First-principles data

At the MACE-MPA-0 (machine-learned potential) level, AuSc₂O₂ (space group I4/mmm, tetragonal) (remark: doubtful: it relaxed to a cell whose proportions differ from the given one's by over 8%) shows an E_form of -2.56 eV/atom. At the DFT (r2SCAN) level, CoHoGe (space group Pnma, orthorhombic) shows a mean Bader atomic volume of holmium of 15.8 Å³, a mean Bader atomic volume of cobalt of 15.5 Å³ and a mean Bader atomic volume of germanium of 20.7 Å³. At the DFT (r2SCAN) level, Ta7B4C4 (space group Immm) shows a R at λ = 450 nm of 56 %, a R at λ = 550 nm of 55 %, a R at λ = 633 nm of 53 % and a R at λ = 650 nm of 53 %. According to hybrid DFT (HSE06), a Cl monovacancy (V_Cl) in UO₂Cl₂ (space group Pnma, orthorhombic) (remark: further charges may be stable) has a (+/0) donor level above the valence band of 2.62 eV and a (+/0) donor level below the conduction band of 0.81 eV. At the MACE-MPA-0 (machine-learned potential) level, GaTi₄C₂O (space group P6̄m2, hexagonal) shows a min. optical phonon freq. at Γ (imag. as negative) of 78.01 1/cm. According to hybrid DFT (HSE06), K₂ZnCr₂O₈·2H₂O (space group C2/c, monoclinic) has a computed Eg (direct) of 4.24 eV and a computed fundamental gap including spin–orbit effects of 4.16 eV. According to hybrid DFT (HSE06), V migration by the interstitial mechanism in HfO2 (monoclinic, charge +2, unpaired electrons: 3) (remark: this method missed its lab check) has an energy barrier to migration along [1 0 1] of 2.62 eV. At the r2SCAN+rVV10 level, Sn₂CdBeAs₄ (space group I4̄2m, tetragonal) shows an average frequency weighted by the Be partial VDOS of 462 1/cm, an average frequency weighted by the Cd partial VDOS of 106 1/cm, an average frequency weighted by the Sn partial VDOS of 135 1/cm and an average frequency weighted by the As partial VDOS of 171 1/cm. According to DFT (r2SCAN), LaMg6Ni6 (space group Immm) has a hyperbolic bandwidth of 0.00 eV and a ⟨ε2^inter⟩ (800–2500 nm) of 48. According to DFT (r2SCAN), GaPdNi₂ (space group P4/mmm, tetragonal) has a cell volume per atom of 12.3 Å^3/atom. According to r2SCAN+rVV10, Ba₂In₂O₅(100) on a CsF(100) substrate has a shortest interatomic distance across the interface of 2.13 Å. According to hybrid DFT (HSE06), PtK₂RbO₂ (space group Pnnm, orthorhombic) has a computed E_gap of 1.64 eV.